When RbF3 (space group Cmcm) is calculated with r2SCAN+rVV10, the magnetic moment per formula unit is 0.00 μB.
When CsPd4TeSe (space group Amm2) is calculated with r2SCAN meta-GGA, the net moment is 0.00 μB/formula unit.
We ran r2SCAN+rVV10 on Si2O3Se (space group Cm) and found that its net moment is 0.00 μB per formula unit.
We ran r2SCAN+rVV10 on Ba2WO5 (space group Pnma) and found that its total magnetic moment is 0.00 μB per formula unit.
We ran DFT (PBE) on L12 YAl3 and found that its total spin moment is 0.00 μB per formula unit.
We ran DFT (PBE) on ReAlSi (space group Fdd2) and found that its net magnetic moment is 0.00 μB per formula unit.
When A15 Mo3Ir is calculated with revTPSS, the total spin moment per formula unit is 0.00 μB.
When Zr2Co2Pb (space group Cmmm) is calculated with r2SCAN meta-GGA, the magnetic moment is 0.00 μB per formula unit.
When K2SrSnTe4 (space group P2_12_12) is calculated with r2SCAN+rVV10, the total magnetic moment is 0.00 μB/formula unit.
We ran HSE06 hybrid DFT on Cs2UI6 (space group P-3m1) (remark: another spin order may be lower) and found that its net magnetic moment is 2.00 μB per formula unit.
When Co3Si2 (space group R-3m) is calculated with r2SCAN+rVV10 (remark: another spin order may be lower), the magnetic moment per formula unit is 1.61 μB.
We ran r2SCAN+rVV10 on Zn2BeTe3 (space group Cc) and found that its total spin moment is 0.00 μB/formula unit.